When tau-Ta2Co21B6 is calculated with PBEsol+DMFT at 600 K with a fixed double counting, the magnetic-ion character at the poorer band edge in DMFT, set to 0 if gapless or if a wide band determines the gap is 0.00 % and the electronic heat capacity coefficient by DMFT is 237.2 mJ/(mol K²).
We ran a learned potential, harmonic, on a structure that the potential relaxed and DFT didn't on Fe3CoGa in R-3m, no. 166 and found that its upper-to-lower edge frequency ratio of the lowest phonon band gap (machine-learning potential, 1 if no gap) is 1, its EZP (ML potential) is 38.9 meV per atom and its vibrational entropy at 298 K from a machine-learning potential is 136.0 J/(mol K).